DFT results

When trigonal Pd2Pt7 [P-31m, #162] is calculated with r²SCAN, the elastic constant (C11) is 342 GPa, the elastic constant (C12) is 201 GPa, the elastic constant (C13) is 196 GPa, the elastic constant (C33) is 338 GPa, the elastic constant (C44) is 46.3 GPa and the elastic constant (C15) is 11.3 GPa.